First-principles data

We ran r²SCAN + spin-orbit coupling on free carriers (electrons) in cadmium zinc tin arsenide (CdZnSn$_{2}$As$_{4}$) in I$\bar{4}$ (remark: The undoped crystal's own electrons and holes change the coefficient by 10 μV/K or more up to 10¹⁸ per cm³ at 600 K and up to 10¹⁸ at 900 K, and the second set's often at heavier doping and lower temperature too. Those values hang on the gap, and on giving electrons and holes the same relaxation time. r2SCAN usually makes a gap too narrow. HSE06 gives these bands a gap of 0.45 eV) and found that its thermopower at 900 K for a doping level of 1e+18 cm⁻³ is -81 μV K⁻¹ and its thermopower at 900 K for a doping level of 1e+19 cm⁻³ is -103 μV K⁻¹.
We ran HSE06 + spin-orbit coupling on p-type carriers in 1:2 ordered perovskite barium calcium niobate and found that its thermopower at 900 K for a doping level of 1e+18 cm⁻³ is 844 μV K⁻¹, its thermopower at 900 K for a doping level of 1e+19 cm⁻³ is 645 μV K⁻¹, its thermopower at 900 K for a doping level of 1e+20 cm⁻³ is 447 μV K⁻¹ and its thermopower at 900 K for a doping level of 1e+21 cm⁻³ is 248 μV K⁻¹.